Calculated properties

Compound; Space group; Method; Result
monoclinic Ni3Mg2O8; P2/m; r²SCAN+U; unit cell volume (13 atoms) 133.2 Å³
monoclinic CaSrBa2Li4P4; C2/m; PBEsol; "unit cell volume 533.5 Å³; number of atoms in the cell 24"
monoclinic W2MgO6; P2_1/c; PBEsol; "unit cell volume 394.9 Å³; number of atoms in the cell 36"
monoclinic Zr2ScN3; C2/m; PBEsol; "unit cell volume (12 atoms) 138.9 Å³; volume per atom 11.57 Å³"